ThSiBr (space group P-3m1) / r²SCAN+rVV10 / energy of formation -1.27 eV/atom
Ca2Ir3AuGe4 (space group P-4m2), 193Ir Mössbauer spectrum / r2SCAN meta-GGA / mean isomer shift against Ir metal 0.41 mm/s
Rb2ZnGe (space group Cmcm, No. 63), neutral zinc-on-germanium antisite, 32-atom cell / r2SCAN meta-GGA / net spin moment of the cell 2 μB / largest spin moment on one atom 0.145 μB
GaAl3O6 (space group R-3, No. 148) / r²SCAN shifted to the HSE06 gap / refractive index at long wavelengths 1.76 / electronic permittivity 3.10 / refractive index at 589 nm 1.77 / birefringence at long wavelengths 0.014 / birefringence at 589 nm 0.015 / Abbe number 79
CaSn2O5 (space group P-1), at 600 K / r2SCAN meta-GGA / lattice thermal conductivity (a) 2.3 W/(m K) / lattice thermal conductivity (b) 1.9 W/(m K) / lattice thermal conductivity (c) 1.8 W/(m K)
Y4Ir2Zn (space group R-3m, No. 166) / r2SCAN meta-GGA / plasma frequency 4.09 eV / rms Fermi velocity 4.66 ×10⁵ m/s / resistivity times mean free path 14.2 ×10⁻¹⁶ Ω m² / lowest plasma frequency 4.01 eV / highest plasma frequency 4.13 eV / resistivity times mean free path along best axis 14.0 ×10⁻¹⁶ Ω m²
RaCeO3 (space group Imma, No. 74) / r2SCAN meta-GGA / energy of formation -3.37 eV/atom
orthorhombic GeSe(100) on orthorhombic CuSbS2(001), lattice match 2 / r²SCAN+rVV10 / work of separation 0.370 J/m² / shortest distance across 2.42 Å / interface dipole -0.237 eV
Er3Pt (space group Pnma) / r2SCAN meta-GGA (remark: 4f levels left out) / calculated band gap with spin-orbit coupling 0.00 eV
M-type LuTaO4 (space group C2/c, No. 15), interstitial tantalum, in the growth that favours it most / r²SCAN with HSE06 band edges / formation energy with Fermi level at valence band top (charge -1) 9.76 eV
Na2Te4O9 (space group P-1, No. 2) / r2SCAN meta-GGA / electron Frohlich coupling 3.75 / electron polaron binding 189 meV / electron polaron mass 2.9 m_e / hole Frohlich coupling 6.38 / mean longitudinal polar phonon 48 meV
CuCr3Se5 (space group Pna21, No. 33) / r2SCAN meta-GGA / calculated band gap 0.00 eV
As2P (space group C2/m, No. 12), holes in the valence band / HSE06 + spin-orbit coupling / highest power factor over relaxation time (300 K) 11 ×10¹⁰ W/(m K² s) / highest power factor over relaxation time (600 K) 28 ×10¹⁰ W/(m K² s) / highest power factor over relaxation time (900 K) 46 ×10¹⁰ W/(m K² s)
ZnSeF (space group C2, No. 5), +0.8% biaxial strain in the (001) plane / MACE-MPA-0+D3(BJ) (machine-learned potential) / lowest optical phonon at the zone centre (negative if imaginary) 77.52 cm⁻¹
LaSc5Al3 (space group P63/mcm, No. 193) / r2SCAN meta-GGA / states at the Fermi level per eV per atom of its element (La 5d) 1.08 / states at the Fermi level per eV per atom of its element (La 4f) 0.18 / states at the Fermi level per eV per atom of its element (Sc 3d) 1.24 / states at the Fermi level per eV per atom of its element (Al 3p) 0.27
CeIrIn2 (space group Cmcm, No. 63) / r2SCAN meta-GGA / energy of formation -0.67 eV/atom
AgZnIn2 (space group Amm2, No. 38) / r2SCAN meta-GGA / resistivity times mean free path along worst axis 12.5 ×10⁻¹⁶ Ω m²
SrRuSi3 (space group I4mm, No. 107), arsenic replacing silicon (4-fold site), 1 in 27 / rMS-RPBEl / density of states within about 0.4 eV of the Fermi level 0.485 states/eV per atom
MnNiPd2 (space group P4/mmm) / r2SCAN meta-GGA / log moment slope with log volume 0.25 / hydrostatic bulk modulus 168 GPa
BaCa10Mg2 (space group Fmmm) / r2SCAN meta-GGA / states at the Fermi level per eV per atom of its element (Ba 5d) 1.32 / states at the Fermi level per eV per atom of its element (Ca 3d) 0.84
Ru4Ni3PdP4 (space group P-43m, No. 215) / HSE06 hybrid DFT / volume 12.9 Å³/atom
Y4PdCu3 (space group Pmm2, No. 25) / r2SCAN meta-GGA / states at the Fermi level 0.70 per eV per atom
TaCoPd (space group C2/m, No. 12) / r2SCAN meta-GGA / mean Bader charge (Ta) 1.29 e / mean Bader charge (Co) -0.44 e / mean Bader charge (Pd) -0.85 e
chalcopyrite ZnSiAs2 (space group I-42d) / r2SCAN meta-GGA / elastic constant (C11) 123 GPa / elastic constant (C12) 52.2 GPa / elastic constant (C13) 56.0 GPa / elastic constant (C33) 119 GPa / elastic constant (C44) 63.5 GPa / elastic constant (C66) 60.9 GPa